Computed values

Calculations on trigonal Ho₈Bi₃O₈Te in P3̄m1 with r2SCAN yield a volume of the unit cell (20 atoms) of 379.0 Å³ and a volume per atom of 18.95 Å³.

With r²SCAN+rVV10, we obtain for tetragonal Ag₃SbTe₄ in I4̄2m a volume of the unit cell (16 atoms) of 520.6 Å³.